Simulation summary

compound; symmetry; case; method; remark; result
NaCd2GaF8; Cmmm; -; r²SCAN; -; "E_hull 32 meV per atom; energy of cohesion 3.80 eV/atom; density 4.71 g/cc"
amorphous (HfO2)0.876(Al2O3)0.124; -; -; r2SCAN+rVV10; a learned potential made the glass; "average Z*(Al) 3.05 e; average Z*(Hf) 4.90 e; average Z*(O) -2.38 e"
MoRu3; Imm2; -; r²SCAN; -; "Bader partial charge averaged over Mo sites 0.71 e; Bader partial charge averaged over Ru sites -0.24 e"
TiTaRh6; P4/mmm; -; r²SCAN; -; "C11 504 GPa; C12 112 GPa; C13 195 GPa; C33 418 GPa; C44 194 GPa; C66 110 GPa"
Ho2O2Se; P-3m1; holes; r2SCAN with spin–orbit coupling; -; "thermoelectric power at 900 K and a carrier density of 1e+18 cm⁻³ 642 uV/K; thermoelectric power at 900 K and a carrier density of 1e+19 cm⁻³ 445 uV/K; thermoelectric power at 900 K and a carrier density of 1e+20 cm⁻³ 253 uV/K; thermoelectric power at 900 K and a carrier density of 1e+21 cm⁻³ 105 uV/K"
Rb2HgPb; Cmcm; -; HSE; -; calculated Eg 0.5 eV
Pt9AgIn2; P4/mmm; -; r²SCAN; -; "R at λ = 450 nm 59 %; R at λ = 550 nm 66 %; R at λ = 633 nm 67 %; R at λ = 650 nm 66 %"
Ag3GeF7; Cm; -; GW (G₀W₀@r2SCAN); -; "quasiparticle residue at the top of the valence band 0.75; CBM quasiparticle weight Z 0.83"